Crystal  Symmetry  Theory  Result
Pd5PtAg4  P4/mmm  r2SCAN  local magnetic moment on Pt 0.38 μ_B
Li2LaPuO2Se2  P4mm, #99  r2SCAN  local magnetic moment on Pu 4.37 μ_B
CuPuCl6  C2/m, #12  r2SCAN+U+rVV10  local magnetic moment on Cu -0.59 μ_B; local magnetic moment on Pu 3.88 μ_B
InRuF6  R-3  r2SCAN  local magnetic moment on Ru 0.66 μ_B
NaCrPo2  P-3m1, #164  r2SCAN+rVV10  local magnetic moment on Cr 3.39 μ_B; local magnetic moment on Po -0.17 μ_B
RbCeZn2Br8  R-3  r2SCAN+U  local magnetic moment on Ce 1.01 μ_B
CuGa3Cr8Se16  P-4m2, #115  r2SCAN  local magnetic moment on Cu -0.09 μ_B
Gd3Rh2Cd3  P-62m, #189  r2SCAN  local magnetic moment on Gd 7.14 μ_B; local magnetic moment on Rh -0.08 μ_B; local magnetic moment on Cd 0.04 μ_B
CoRh5  P-3m1, #164  r2SCAN  local magnetic moment on Co 2.19 μ_B
Fe2PtGa  P4/mmm, #123  r2SCAN  local magnetic moment on Fe 2.94 μ_B; local magnetic moment on Pt 0.13 μ_B; local magnetic moment on Ga -0.11 μ_B
NaGdBr4  P-1, #2  r2SCAN+rVV10  local magnetic moment on Gd 6.97 μ_B
Sr2PuVO6  P21/c, #14  r2SCAN+U  local magnetic moment on Pu 3.51 μ_B; local magnetic moment on V 0.84 μ_B
Ac6NpO12  R-3  r2SCAN  local magnetic moment on Np 1.05 μ_B
K2LiMnAs2  Ibam, #72  r2SCAN+rVV10  local magnetic moment on Mn 3.87 μ_B; local magnetic moment on As -0.10 μ_B
Co3TeO8  P63mc  r2SCAN+U  local magnetic moment on Co 0.16 μ_B
CuMgF6  P312, #149  r2SCAN  local magnetic moment on Cu 0.58 μ_B
TiWMoMn  F-43m, #216  r2SCAN  local magnetic moment on Ti -0.44 μ_B; local magnetic moment on W -0.35 μ_B; local magnetic moment on Mo 0.20 μ_B; local magnetic moment on Mn 1.56 μ_B
MnRhCuSn  F-43m, #216  r2SCAN  local magnetic moment on Mn 3.97 μ_B; local magnetic moment on Rh 0.16 μ_B; local magnetic moment on Sn -0.03 μ_B
CrAl3  Pm-3m, #221  r2SCAN  local magnetic moment on Cr 2.91 μ_B; local magnetic moment on Al -0.06 μ_B
Nb2(PO4)3  C2/c  r2SCAN  local magnetic moment on Nb 0.25 μ_B
Hf2ZrCo3  P4/mmm, #123  r2SCAN  local magnetic moment on Hf -0.19 μ_B; local magnetic moment on Zr -0.20 μ_B
Rb3Y3PuO8  R-3m  r2SCAN+U  local magnetic moment on Pu 3.56 μ_B
SrCu(OH)4·H2O  P2/c, #13  r2SCAN+U  local magnetic moment on Cu 0.69 μ_B
PdRhVS4  Imma, #74  r2SCAN  local magnetic moment on Pd -0.08 μ_B; local magnetic moment on Rh 0.13 μ_B; local magnetic moment on V 1.42 μ_B